With DFT (r2SCAN), we obtain for Ba3Sc2O5Te (No. 123) an average on-site harmonic force constant for barium of 98 N/m, an average on-site harmonic force constant for scandium of 256 N/m, an average on-site harmonic force constant for oxygen of 135 N/m and an average on-site harmonic force constant for tellurium of 68 N/m.
Calculations on SnGeTe2 (No. 160) with r2SCAN+rVV10 yield an average on-site harmonic force constant for tin of 69 N/m, an average on-site harmonic force constant for germanium of 67 N/m and an average on-site harmonic force constant for tellurium of 76 N/m.